Computed values

The (10-10) surface of Ni2YMgSi2 (P-3m1) (13.9-Å-thick slab) was studied in vdW-DF-cx, where its work function equals 4.44 eV.

Within HSE06, TiWBa2O6 (Fm-3m) (remark: without LO-TO splitting) is found to have a highest phonon wavenumber at q = 0 (without LO–TO splitting) of 700 1/cm.

Within r2SCAN, Cu4Pd3Sc2 (C2/m) is found to have a 3d-projected local density of states at the Fermi level per eV per scandium atom of 0.75, a 4d-projected local density of states at the Fermi level per eV per palladium atom of 0.18 and a 3d-projected local density of states at the Fermi level per eV per copper atom of 0.10.

Te replacing Sb (TeSb) in Na3SbO3 (I-43m) (defect formation energy minimized over growth conditions) was studied in r2SCAN with HSE06 band edges, where its formation energy ΔE_f with the Fermi level at the center of the bandgap equals 1.89 eV.

Within r2SCAN, RhMg2Sc2 (I4/mmm) is found to have an elastic tensor component C11 of 108 GPa, an elastic tensor component C12 of 42.5 GPa, an elastic tensor component C13 of 49.3 GPa, an elastic tensor component C33 of 76.4 GPa, an elastic tensor component C44 of 53.3 GPa and an elastic tensor component C66 of 18.4 GPa.

MgNa2SiO4 (Pc) was studied in r2SCAN (remark: without LO-TO splitting), where its highest phonon wavenumber at q = 0 (without LO–TO splitting) equals 952 1/cm.

CuGeAsS (Cc) was studied in HSE06, where its E_form equals -0.20 eV/atom.

Within r2SCAN, ScLaS3 (Pnma) is found to have a nearest-neighbour Sc–S distance of 2.54 angstrom and a nearest-neighbour La–S distance of 2.88 angstrom.

Fe2Pr2O3S2 (I4/mmm) was studied in r2SCAN and HSE06, where its highest LO frequency of the IR-active modes equals 567 1/cm.

Al replacing Si (AlSi) in Cu2SiTe3 (Cc) (defect formation energy minimized over growth conditions) was studied in r2SCAN+rVV10 with HSE06 band edges, where its E_f(q = 0, E_F = E_VBM) equals 0.21 eV and its E_f(q = -1, E_F = E_VBM) equals 0.23 eV.

Antisite Sc on the Te sublattice (ScTe) in ScTeO3F (Pnna) (defect formation energy minimized over growth conditions) was studied in r2SCAN with HSE06 band edges, where its formation energy ΔE_f with the Fermi level at the center of the bandgap equals 1.62 eV.

N replacing O (NO) in Zn4B6O13 (I-43m) (position 2a, x/a = 0, y/b = 0, z/c = 0) was studied in r2SCAN with HSE06 band edges, where its transition level ε(0/1−) measured from the VBM equals 2.02 eV and its transition level ε(0/1−) measured down from the CBM equals 3.46 eV.

Within r2SCAN, PdCoSrGe2 (I-4m2) is found to have a strontium electric field gradient (V_zz) of -2.39 ×10²¹ V/m², a quadrupole asymmetry parameter for strontium of 0.07, a size of the Sr NMR quadrupolar coupling C_Q of 17.6 MHz, a highest NQR transition frequency for Sr of 2.94 MHz, a cobalt electric field gradient (V_zz) of -0.98 ×10²¹ V/m² and a quadrupole asymmetry parameter for cobalt of 0.18.

A neutral Ir vacancy defect (VIr) (13-fold site) in Ir3Ge (I4/mcm) (Ir-rich case, periodic cell with 32 atoms) was studied in r2SCAN, where its E_form equals 1.33 eV.

Within LDA, Al4P3N (Pm-3m) is found to have a bulk modulus of 125 GPa.

Free holes in Ga2P3O9F3 (P63/m) was studied in r2SCAN+SOC (remark: The holes are so heavy that they may hop rather than move in bands, which the calculation assumes), where its 300 K Seebeck coefficient when doped to 1e+18 carriers per cubic centimeter equals 806 μV/K, its 300 K Seebeck coefficient when doped to 1e+19 carriers per cubic centimeter equals 608 μV/K, its 300 K Seebeck coefficient when doped to 1e+20 carriers per cubic centimeter equals 410 μV/K and its 300 K Seebeck coefficient when doped to 1e+21 carriers per cubic centimeter equals 212 μV/K.

Within r2SCAN+rVV10, Cs2TlAg2Br7 (I4/mmm) is found to have an Ag 4d-band center vs. E_F (occupied states) of -3.79 eV, a number of electrons in occupied 4p states per Br atom of 5.5 and a Br 4p-band center vs. E_F (occupied states) of -1.96 eV.

KNa2InP2O8 (P-3) was studied in r2SCAN+rVV10, where its atomic volume equals 12.8 Å3/atom.

Within PBEsol, Ga4Al2BSb7 (R3m) is found to have a lowest optical phonon frequency at Γ (imaginary shown as negative) of 26.84 1/cm.

Within r2SCAN+rVV10, a film of scheelite-type HfGeO4 (001) on cubic LiCl (100) is found to have a work of interfacial separation of 1.09 J m⁻², a shortest nearest-neighbour distance across the interface of 1.91 angstrom and a dipole potential step across the interface of 0.705 eV.

C6H8O6 (P21) was studied in r2SCAN+rVV10, where its m_e* equals 4.90 m0.

FeMnCrSi (F-43m) was studied in r2SCAN, where its real part ε_1 of the complex permittivity for 633 nm light equals 28 and its ε″(633 nm) equals 33.

HgZn2S3 (Fdd2) was studied in r2SCANh, where its magnetic moment per atom equals 0.00 μB/atom.

sulvanite-type VCu3Te4 (temperature: 600, bands: hse06, carriers: holes, doping: 19) was studied in phonons at Γ and the response to a field (r2SCAN), where its static permittivity entered in the AMSET transport calculation equals 10.8 and its effective polar optical phonon energy equals 13 meV.